## cubic ZrBaO3, Br dopant on an O site, 1-in-24 replacement
DFT-r2SCAN results
doped-site bond distance d_avg, averaged over the 2 nearest neighbours: 2.519 Å
ΔV/V (per-atom volumes): 3.318 %